r²SCAN run on orthorhombic La2PtSi3 (C222_1) finished: ΔE_f = -1.07 eV per atom